{"formula": "TlLa₁₅O₂₄", "sg": "R3̄, rhombohedral", "xc": "r2SCAN", "unit cell volume (hexagonal axes) [Å³]": 2183, "number of atoms in the cell": 120}
{"formula": "LiCr₃O₈", "sg": "Pnnm, orthorhombic", "xc": "PBEsol", "remark": "not the ground state", "unit cell volume (Z = 2) [Å³]": 277.1}
{"formula": "BaMgCdSb₂", "sg": "F222, orthorhombic", "xc": "PBEsol", "volume of the conventional unit cell [Å³]": 591.1, "number of formula units Z": 4, "volume per atom [Å³]": 29.55}
{"formula": "TiVW₂N₄", "sg": "Amm2, orthorhombic", "xc": "r2SCAN+SOC", "cell volume (Z = 2) [Å³]": 153.4, "volume per atom [Å³]": 9.586}
{"formula": "ZnP₂ (zinc diphosphide)", "sg": "P4₂/ncm, tetragonal", "xc": "r2SCAN+rVV10", "unit-cell volume (12 atoms) [Å³]": 231.2, "volume per atom [Å³]": 19.27}
{"formula": "marcasite ruthenium diphosphide", "xc": "MACE-MPA-0+D3(BJ) (machine-learned potential)", "unit-cell volume (Z = 2) [Å³]": 85.87, "volume per atom [Å³]": 14.31}
{"formula": "body-centered cubic elemental tantalum", "xc": "vdW-DF3-opt2", "unit cell volume [Å³]": 35.74, "number of atoms in the cell": 2, "volume per atom [Å³]": 17.87}
{"formula": "LaCrC₂", "sg": "Amm2, orthorhombic", "xc": "r2SCAN", "cell volume V (8 atoms) [Å³]": 118.2}
{"formula": "CrPt₃", "sg": "P6₃/mmc, hexagonal", "xc": "r2SCAN+rVV10", "volume of the unit cell [Å³]": 118.0, "number of atoms in the cell": 8}
{"formula": "Pt₂Ga", "sg": "P6₃/mmc, hexagonal", "xc": "r2SCAN", "unit cell volume [Å³]": 90.06, "number of formula units Z": 2}
{"formula": "YNi₂Al", "sg": "Pmma, orthorhombic", "xc": "r2SCAN", "unit cell volume [Å³]": 130.0, "number of formula units Z": 2}
{"formula": "MgZn₂SSe₂", "sg": "I4̄m2, tetragonal", "xc": "PET-OMAD-S (machine-learned potential)", "unit-cell volume (12 atoms) [Å³]": 269.0}